Computed values

Within HSE06, lanthanum fluoride molybdate (LaMoO4F) (space group C2/m, No. 12) is found to have a calculated bandgap of 5.3 eV. Within PBEsol, La2CoRh2Ni (space group C2/m) (+1.6% uniaxial strain along [010]) is found to have a lowest optical phonon frequency at Γ (imaginary shown as negative) of 86.52 cm⁻¹.